BaMg2RhIn [P4/mmm, no. 123] by r²SCAN => barium electric field gradient (V_zz) 0.15 ×10²¹ V/m², electric field gradient asymmetry η at the barium nucleus 0.00, magnitude of the Ba quadrupole coupling constant 0.859 MHz, highest Ba NQR frequency 0.429 MHz, magnesium electric field gradient (V_zz) -3.51 ×10²¹ V/m², electric field gradient asymmetry η at the magnesium nucleus 0.19
wurtzite aluminum nitride [P6_3mc, no. 186], boron-for-nitrogen substitution by r2SCAN with HSE06 band edges => transition level (+3/+4) above E_v 1.19 eV, transition level (+3/+4) below E_c 4.41 eV, donor level (0/+1) above E_v 2.13 eV, donor level (0/+1) below E_c 3.47 eV, acceptor level (−1/0) above E_v 3.01 eV, acceptor level (−1/0) below E_c 2.59 eV